r2SCAN meta-GGA run on TmCrO4 (space group I41/amd) finished: magnetic moment = 2.91 μB/formula unit